{"compound": "In2Ge2O7", "space_group": "Fd-3m", "method": "Boltzmann equation in the hybrid HSE06", "HSE06 mean relative line width of the phonon modes at 300 K from the Peierls-Boltzmann equation [%]": 8.10}
{"compound": "AgCoF6 (silver cobalt fluoride)", "space_group": "P-1", "system": "temperature: 300", "method": "Boltzmann equation in the hybrid HSE06", "HSE06 mean relative line width of the phonon modes at 300 K from the Peierls-Boltzmann equation [%]": 4.72, "fractional contribution of the wave-like channel to κ_ph at T = 300 K (BTE, HSE06 force constants) [%]": 11.79}
{"compound": "Y2CTe", "space_group": "R-3m", "system": "temperature: 300", "method": "Boltzmann equation in the hybrid HSE06", "HSE06 mean relative line width of the phonon modes at 300 K from the Peierls-Boltzmann equation [%]": 2.41, "fractional contribution of the wave-like channel to κ_ph at T = 300 K (BTE, HSE06 force constants) [%]": 2.36}